{"compound": "C12H8CuI2N2O4", "space_group": "P21/c, monoclinic", "method": "r2SCAN+rVV10", "Cu-site μ_spin magnitude (incl. SOC) [Bohr magnetons]": 0.64}